{"formula": "chalcopyrite MgSiP2", "sg": "I-42d, tetragonal", "case": "antisite Si on the Mg sublattice", "xc": "HSE", "remark": "further charges may be stable", "(2+/+) CTL above the VBM [eV]": 1.32, "(2+/+) CTL below the CBM [eV]": 0.68, "(+/0) CTL above the VBM [eV]": 1.62, "(+/0) CTL below the CBM [eV]": 0.38}
{"formula": "alpha-Al2O3", "case": "complex of a Hf-for-Al substitution and a Zn-for-Al substitution", "xc": "HSE", "remark": "Hf_Al–Zn_Al(-2) is lower with its parts further apart", "(−/2−) CTL above the VBM [eV]": 7.69, "(−/2−) CTL below the CBM [eV]": 0.42}
{"formula": "rutile SnO2", "sg": "P42/mnm, tetragonal", "case": "Ca-for-Sn substitution", "xc": "r²SCAN", "(0/−) CTL above the VBM [eV]": 0.08, "(−/2−) CTL above the VBM [eV]": 0.51}
{"formula": "YWN3", "sg": "P21/m, monoclinic", "case": "antisite N on the W sublattice", "xc": "HSE", "(3+/+) CTL above the VBM [eV]": 1.06, "(3+/+) CTL below the CBM [eV]": 1.33, "(+/−) CTL above the VBM [eV]": 1.10, "(+/−) CTL below the CBM [eV]": 1.29}
{"formula": "orthorhombic La2TiO5", "case": "N-for-O substitution, Wyckoff position 4c at (0.26, 0.25, 0.38)", "xc": "HSE", "(3+/2+) CTL above the VBM [eV]": 1.71, "(3+/2+) CTL below the CBM [eV]": 3.41, "(0/−) CTL above the VBM [eV]": 2.02, "(0/−) CTL below the CBM [eV]": 3.10}
{"formula": "Hf3ZrS8", "sg": "R-3m", "case": "Nb on Zr's site", "xc": "HSE", "(+/0) CTL above the VBM [eV]": 1.03, "(+/0) CTL below the CBM [eV]": 0.67, "(0/−) CTL above the VBM [eV]": 1.58, "(0/−) CTL below the CBM [eV]": 0.12}
{"formula": "diamond (C)", "case": "complex of a substitutional Be impurity and a substitutional P impurity", "xc": "r²SCAN", "(+/0) CTL above the VBM [eV]": 0.74, "(0/−) CTL above the VBM [eV]": 1.38}
{"formula": "Cu2Ga2Se3S", "sg": "C2", "case": "interstitial H", "xc": "r2SCAN with HSE06 band edges", "(+/−) CTL above the VBM [eV]": 1.01, "(+/−) CTL below the CBM [eV]": 0.52}